Calculated properties

Task: estimate the r2SCAN+DMFT at 600 K with a fixed double counting, paramagnetic result for Sr₂TiVN₄ (P4mm) (double counting: fixed, bands: r2scan, kelvin: 600).
Answer: calculated paramagnetic-phase band gap from dynamical mean-field theory 0.0 eV, largest screened local moment along one axis from paramagnetic DMFT 0.84 μB and maximum DMFT instantaneous local moment √⟨m_z²⟩ 1.69 μB

Q: What does DFT-PBEsol give for MgSnSb₂ (I-42d)?
A: The hole effective mass m_h* harmonically averaged over directions is 0.081 m0, the polycrystalline shear modulus in the Voigt-Reuss-Hill approximation is 15.77 GPa, the Young's modulus (Voigt–Reuss–Hill average) is 41.74 GPa, the elastic stiffness constant C11 is 52.99 GPa and the elastic stiffness constant C12 is 32.55 GPa.

Task: estimate the r2SCAN+U result for NaV3F10 (C2/c).
Answer: average Bader volume of Na 8.8 Å3, average Bader volume of V 7.9 Å3 and average Bader volume of F 15.7 Å3

Task: estimate the BEEF-vdW result for perovskite GdScO₃ (remark: in its own antiferromagnetic order).
Answer: magnetic moment per atom 0.0 μ_B/atom